crystal & space group & case & experimental value & functional & remark & result \\
\hline
Nb12Al3Sb & Pmmm & - & - & r2SCAN meta-GGA & - & unscreened plasma energy of free electrons 3.01 eV; least unscreened plasma energy over polarisations 2.89 eV; lowest plasmon 19.14 eV; sunlight absorbed by an opaque piece 38 %; daylight through a 10 nm film 18 %; width of hyperbolic range 0.00 eV \\
rock-salt HfC & Fm$\bar{3}$m & - & C11 = 500 GPa (B1 NaCl, 298 K), C12 = 114 GPa (B1 NaCl, 298 K), C44 = 180 GPa (B1 NaCl, 298 K) & r2SCAN meta-GGA & - & elastic constant (C11) 520 GPa; elastic constant (C12) 109 GPa; elastic constant (C44) 188 GPa \\
TaHf$_{4}$C$_{5}$ & I4/m & - & - & r2SCAN meta-GGA & - & shear modulus 212 GPa; Young's modulus 502 GPa; Poisson ratio 0.19; density 13 g/cm³; hydrostatic bulk modulus 265 GPa; universal anisotropy index 0.01 \\
Rh$_{4}$InTe$_{8}$ & F$\bar{4}$3m & - & - & r2SCAN+rVV10 & - & band centre from the Fermi level (filled shells, Te 5s) -11.47 eV; electrons per atom (filled shells, Te 5p) 4.1; band centre from the Fermi level (filled shells, Te 5p) -3.16 eV \\
Bi$_{4}$YLa$_{3}$ & Cmmm & - & - & DFT (PBEsol) & - & bulk modulus 54 GPa \\
Mg2NH & I41/amd & - & - & r2SCAN meta-GGA & - & electron density of states mass 0.87 m_e; effective density of conduction states at 300 K 2.1e+19 per cm³; distance to the next conduction band 1.94 eV; hole mass 2.2 m_e; hole density of states mass 8.3 m_e; effective density of valence states at 300 K 6e+20 per cm³ \\
Sr2Cu(SeO3)2Cl2 & P21/c & - & - & r2SCAN meta-GGA & - & gap slope with pressure -28.7 meV/GPa; theoretical gap slope with log volume 1.51 eV; theoretical least direct gap slope with log volume 1.50 eV; log moment slope with log volume 0.06; hydrostatic bulk modulus 52.7 GPa \\
C3H5N3O5Sr & Ima2 & - & - & r2SCAN+rVV10 & - & electron effective mass 8.20 electron masses \\
Fe2Sb3 & R-3c & (10-11) surface, 5.2 Å film & - & HISS & doubtful & work function 4.8 eV \\
MnSb2O6Te & C2/c & - & - & r2SCAN+U & - & largest spin moment within a sphere 4.11 μB; best other order less best altermagnet -1.7 meV per magnetic atom \\
In$_{2}$Cu$_{4}$MnMg & P4/mmm & - & - & r2SCAN meta-GGA & - & formation energy -0.1 eV per atom \\
C$_{14}$H$_{10}$N$_{4}$O$_{4}$ & P$\bar{1}$ & - & - & r2SCAN meta-GGA & doubtful: it includes the strain energy of another functional's geometry & formation energy -0.2 eV per atom \\
Rh$_{5}$ZrP & P4/mmm & - & - & r2SCAN meta-GGA & - & volume 15 Å³ per atom \\
Al$_{9}$Rh$_{2}$ & P2$_{1}$/c & - & - & r2SCAN meta-GGA & - & wavelength (dip in reflectance) 620 nm; reflectance (dip in reflectance) 57 % \\
Ti$_{2}$K$_{2}$Se$_{5}$ & C2/c & - & - & r2SCAN+rVV10 & - & mean Bader charge (K) 0.81 e; mean Bader charge (Ti) 1.71 e; mean Bader charge (Se) -1.01 e \\
PtNi$_{2}$Li$_{2}$O$_{6}$ & C2/m & - & - & r2SCAN+U & - & theoretical least direct gap 0.43 eV; theoretical band gap with spin-orbit coupling 0.29 eV \\